Computed values

crystal, symmetry, functional, result
YIrP, P-6m2, LAK, unit-cell volume (Z = 1) 57.60 Å³
IrRu3, #194, DFT-HSE06, unit-cell volume (Z = 2) 107.0 Å³
Zn2HgO3, #166, DFT-HSE06, "unit-cell volume (hexagonal axes, Z = 3) 218.6 Å³"
MnRu5Ga4, P4/mmm, MACE-MPA-0 (machine-learned potential), unit-cell volume 138.3 Å³; number of formula units Z 1
Ni3C2, #164, DFT-r2SCAN, unit-cell volume (5 atoms) 44.35 Å³
SnSi3C4, #156, DFT-PBEsol, unit-cell volume 93.61 Å³; number of atoms in the cell 8; volume per atom 11.70 Å³
Pb3CdSnS5, R3m, DFT-r2SCAN, unit-cell volume (hexagonal axes) 746.6 Å³; number of atoms in the cell 30
Ti2Ge, I4/mcm, r2SCAN+SOC, unit-cell volume (Z = 4) 193.7 Å³
CaSO, #44, DFT-r2SCAN, unit-cell volume (Z = 2) 109.2 Å³; volume per atom 18.20 Å³
LiSbS, #11, vdW-DF3-opt2, unit-cell volume (Z = 2) 138.4 Å³
wolframite-type MgWO4, -, DFT-PBEsol, unit-cell volume (12 atoms) 131.2 Å³
Ba2AsCl, #166, HSE06+D3, unit-cell volume (hexagonal axes) 416.5 Å³; number of formula units Z 3
BeS2, #66, DFT-r2SCAN, unit-cell volume 251.1 Å³; number of atoms in the cell 12
Hf2TiN, #71, DFT-PBEsol, unit-cell volume 127.1 Å³; number of formula units Z 2
KTlSe2, I4/mcm, DFT-HSE06, unit-cell volume (Z = 4) 480.3 Å³; volume per atom 30.02 Å³
La12CoAuIn4, P-62m, PET-OMat-S (machine-learned potential), unit-cell volume (18 atoms) 574.2 Å³
Ag2ZnGeSeS3, #8, PET-OMAD-S (machine-learned potential), unit-cell volume (Z = 2) 345.8 Å³; volume per atom 21.61 Å³
Ti2SnMoS8, #156, PBE+D3(BJ), unit-cell volume 226.0 Å³; number of atoms in the cell 12; volume per atom 18.84 Å³
NaH3O2, #61, HSE06+D3, unit-cell volume 419.0 Å³; number of atoms in the cell 48
NiZnGa2, #164, DFT-PBEsol, unit-cell volume 61.85 Å³; number of formula units Z 1
SrPo(BO3)2, R-3, r2SCAN+rVV10, unit-cell volume (hexagonal axes) 391.2 Å³; number of atoms in the cell 30
Ni3Pd5Ag, #107, DFT-r2SCAN, unit-cell volume 248.9 Å³; number of formula units Z 2
chalcopyrite CdSiAs2, -, DFT-r2SCAN, unit-cell volume (16 atoms) 382.6 Å³; volume per atom 23.91 Å³
Ta3Ag2, I4/mmm, DFT-r2SCAN, unit-cell volume (Z = 2) 175.4 Å³
TiTa2W3, #10, DFT-PBEsol, unit-cell volume 97.41 Å³; number of atoms in the cell 6
SrCa2TeN4, #31, DFT-r2SCAN, unit-cell volume 294.1 Å³; number of atoms in the cell 16; volume per atom 18.38 Å³
Cs2GeI2Cl2, #63, r2SCAN+rVV10, unit-cell volume (28 atoms) 1104 Å³
SnSe2, R-3m, r2SCAN+D3(BJ), unit-cell volume (hexagonal axes) 240.5 Å³; number of formula units Z 3
NaMn2Cl6, #12, r2SCAN+U, unit-cell volume (Z = 2) 430.6 Å³; volume per atom 23.92 Å³
monoclinic GeAs, C2/m, rev-vdW-DF2, unit-cell volume (24 atoms) 568.8 Å³; volume per atom 23.70 Å³
Ti3S4SeTe, #156, rev-vdW-DF2, unit-cell volume 183.4 Å³; number of formula units Z 1
C3HS5Br, #1, r2SCAN+D4, unit-cell volume 190.9 Å³; number of atoms in the cell 10